{"compound": "monoclinic Zr4N5(201) surface", "space_group": "C2/m", "system": "top layer N, then ZrN", "method": "r²SCAN", "surface energy [J/m2]": 1.3}
{"compound": "orthorhombic Ba3Au2Sn3(041) surface", "space_group": "Cmcm", "method": "r²SCAN", "surface energy [J/m2]": 0.6}
{"compound": "MgGa2Te4", "space_group": "I-42m", "system": "(101) surface, 10.7 Å film", "method": "HSE06", "surface energy [J/m2]": 0.3}
{"compound": "tetragonal RbNa2SbO4(100) surface", "space_group": "I-42m", "system": "d_slab = 14.9 Å", "method": "MS-PBEl", "remark": "doubtful: it includes the strain energy of another functional's geometry", "surface energy [J/m2]": 0.4}
{"compound": "orthorhombic CaNiIn2(100) surface", "space_group": "Cmcm", "system": "top layer CaNiIn2, then CaNiIn2", "method": "r²SCAN", "surface energy [J/m2]": 1.1}
{"compound": "tetragonal RuAl2(001) surface", "space_group": "I4/mmm", "system": "d_slab = 8.4 Å", "method": "LDA", "remark": "doubtful: it includes the strain energy of another functional's geometry", "surface energy [J/m2]": 1.9}
{"compound": "monoclinic CsTeSe3(001) surface", "space_group": "P21/c", "system": "d_slab = 6.5 Å", "method": "GGA-PBEsol", "surface energy [J/m2]": 0.2}
{"compound": "trigonal NaPrGeTeS2(11-20) surface", "space_group": "P3m1", "method": "r2SCAN+rVV10", "surface energy [J/m2]": 0.8}
{"compound": "orthorhombic ZnMnGeO4(121) surface", "space_group": "Pnma", "method": "r2SCAN+U", "surface energy [J/m2]": 1.1}
{"compound": "tetragonal BaAg2SiSe4(101) surface", "space_group": "I-42m", "system": "top layer half a layer of Ba, then Se", "method": "r2SCAN+rVV10", "surface energy [J/m2]": 0.6}
{"compound": "trigonal zinc tetracyanoborate (ZnB2C8N8)", "space_group": "P-3m1", "system": "(01-12) face", "method": "r2SCAN+rVV10", "surface energy [J/m2]": 0.3}
{"compound": "antifluorite dirhodium phosphide(111) surface", "method": "r²SCAN", "surface energy [J/m2]": 1.7}
{"compound": "tetragonal BaCu2O2(103) surface", "space_group": "I41/amd", "method": "r2SCAN+rVV10", "surface energy [J/m2]": 0.9}
{"compound": "Pd5Sn", "space_group": "C2/m", "system": "(100) surface, 4.1 Å film", "method": "r2SCAN+SOC", "remark": "doubtful: it includes the strain energy of another functional's geometry", "surface energy [J/m2]": 1.7}
{"compound": "orthorhombic Sr3Ni2Ga9(011) surface", "space_group": "Immm", "system": "spin-restricted", "method": "r2SCAN+rVV10", "surface energy [J/m2]": 0.9}
{"compound": "Y8CoRhPd6Sb8", "space_group": "F-43m", "system": "(111) surface", "method": "r2SCAN+rVV10", "surface energy [J/m2]": 1.6}